Computed values

orthorhombic GeSe / DFT-r2SCAN / Frohlich binding (hole): 17 meV / Frohlich binding (electron): 10 meV
cubic BAs (F-43m) / DFT-r2SCAN / Frohlich binding (hole): 0.4 meV / Frohlich binding (electron): 0.4 meV